We ran r²SCAN+U on CaLaCuGaO5 (Cm) and found that its mean atomic volume is 13 Å3/atom.
We ran r²SCAN on NiMo3B3 (Cmcm, No. 63) and found that its reflectance at a wavelength of 450 nm is 52 %, its reflectance at a wavelength of 550 nm is 59 %, its reflectance at a wavelength of 633 nm is 59 % and its reflectance at a wavelength of 650 nm is 59 %.
When Sc5Co4Ni (P4/mmm) (+0.8% uniaxial strain along [100]) is calculated with SevenNet-l3i5 (machine-learned potential) (remark: without LO-TO splitting), the maximum zone-center phonon frequency (no LO-TO splitting) is 292 cm^-1.
We ran r²SCAN on Sn4Pt3MgSr2 (P-4m2, No. 115) and found that its density of states at the Fermi level with spin-orbit coupling is 0.45 per eV per atom.
When amorphous Zr54Cu28Al18 is calculated with r²SCAN (remark: a learned potential made the glass; this method failed its lab check), the κe + κL at 100 K is 1.82 W/mK, the κe + κL at 150 K is 2.56 W/mK, the κe + κL at 200 K is 3.27 W/mK, the κe + κL at 250 K is 3.97 W/mK, the κe + κL at 400 K is 6.07 W/mK and the κe + κL at 500 K is 7.47 W/mK.
We ran r²SCAN on Ni2Cu2Zn7 (Imm2) and found that its reflectance at a wavelength of 450 nm is 57 %, its reflectance at a wavelength of 550 nm is 59 %, its reflectance at a wavelength of 633 nm is 67 % and its reflectance at a wavelength of 650 nm is 69 %.
When ZrGeTe4 (Cmc21, No. 36) is calculated with HSE06 with spin–orbit coupling, the Seebeck coefficient at zero doping and 300 K with 1/τ(E) ∝ DOS(E) is 380 μV/K, the Seebeck coefficient at zero doping and 600 K with 1/τ(E) ∝ DOS(E) is 206 μV/K and the Seebeck coefficient at zero doping and 900 K with 1/τ(E) ∝ DOS(E) is 132 μV/K.
We ran SevenNet-0 (machine-learned potential) on Mo2Zr2CN (P2/m, No. 10) and found that its ΔEf is -0.7 eV per atom.